With r2SCAN, we obtain for Cu2V (space group No. 63) a unit cell volume (12 atoms) of 145.6 Å³.
With LAK, we obtain for GaIrLi2 (space group No. 216) a unit cell volume (Z = 4) of 215.4 Å³ and a volume per atom of 13.46 Å³.
Calculations on Co7CuNb3Ti (space group No. 160) with PBEsol yield a unit cell volume (hexagonal axes, 36 atoms) of 441.6 Å³.
Calculations on Co4Rh (space group No. 166) with PBEsol yield a unit cell volume (hexagonal axes) of 169.1 Å³, a number of atoms in the cell of 15 and a volume per atom of 11.27 Å³.